{"compound": "orthorhombic VIr", "space_group": "Cmcm, No. 63", "method": "r²SCAN", "Fermi-level density of states [per eV per atom]": 0.34}